| Formula | Symmetry | Case | Theory | Result |
|---|---|---|---|---|
| L12 VRh3 | - | - | PBEsol+DMFT | largest lasting moment of a d shell in the paramagnet 0.116 μB; largest instantaneous moment of a d shell 1.861 μB; mass enhancement of the quasiparticles 1.199 |
| La3Fe2Co6Ni | R-3m | - | PBEsol+DMFT | largest lasting moment of a d shell in the paramagnet 1.953 μB; largest instantaneous moment of a d shell 2.426 μB |
| Ca2HfNbSb4 | P2/m | - | PBEsol+DMFT | largest lasting moment of a d shell in the paramagnet 0.532 μB; largest instantaneous moment of a d shell 1.845 μB; mass enhancement of the quasiparticles 1.290 |
| Ba2Ni3S5 | Cmmm | - | PBEsol+DMFT | largest lasting moment of a d shell in the paramagnet 0.966 μB; largest instantaneous moment of a d shell 1.138 μB |
| RuIr6Ag3 | P3m1 | - | PBEsol+DMFT | largest lasting moment of a d shell in the paramagnet 0.121 μB; largest instantaneous moment of a d shell 1.578 μB; mass enhancement of the quasiparticles 1.031 |
| Fe5Co6Al | - | (001)-oriented film, about 12 Å thick ({110} on the underlying cubic axes) | PBEsol+DMFT | largest lasting moment of a d shell in the paramagnet 2.634 μB; largest instantaneous moment of a d shell 2.825 μB |
| D019 Ti3Sn | - | - | PBEsol+DMFT | largest lasting moment of a d shell in the paramagnet 0.264 μB; largest instantaneous moment of a d shell 1.692 μB |
| SrMgNi2Si2 | P-3m1 | - | PBEsol+DMFT | largest lasting moment of a d shell in the paramagnet 0.015 μB; largest instantaneous moment of a d shell 0.935 μB; mass enhancement of the quasiparticles 1.105 |